Simulation summary

Compound, Space group, System, Functional, Remark, Result
cubic scandium(III) oxide, #206, oxygen divacancy (Va_O–Va_O), r2SCAN meta-GGA, at or just beyond a band edge in HSE06, (-/2-) CTL above the VBM 4.85 eV
InGaP2(112) [P-4m2] [zincblende (110)] covered by FePd(001) [P4/mmm], -, -, r²SCAN+rVV10, this method failed a lab check: work of separation, work of separation 2.65 J/m^2
BaY2O4, Pnma, -, HSE06 hybrid DFT, -, computed E_gap 4.84 eV
InSeS2, P1, -, HSE06+D3(BJ), -, volume per atom 24.7 Å^3/atom